Calculated properties

Task: estimate the HSE result for Rb2SeSO5 in P1.
Answer: unit cell volume (9 atoms) 197.9 Å³ and volume per atom 21.98 Å³